DFT results

compound  symmetry  functional  cell volume [Å³]  number of formula units Z  volume per atom [Å³]
Hf₅Si₃B  P6₃/mcm  r²SCAN+rVV10  298.3  2  16.57